compound, case, method, remark, standard deviation of the (+2/+1) charge transition level above the VBM across sites [eV], standard deviation of the (+1/0) charge transition level above the VBM across sites [eV], standard deviation of the (0/-1) charge transition level above the VBM across sites [eV], standard deviation of the (+1/-1) charge transition level above the VBM across sites [eV]
melt-quenched amorphous La20Al20O60, silver interstitial defect (Ag_i), HSE06, this method failed its lab check; a learned potential made the glass, 0.37, 0.34, 0.22, 0.25